DFT results

When AlPS2Se2 [No. 1] is calculated with MS-PBEl, the directionally averaged hole effective mass (harmonic mean) is 1.219 m_e.

When KBa2SbO [No. 123] is calculated with mTASK, the directionally averaged hole effective mass (harmonic mean) is 0.343 m_e.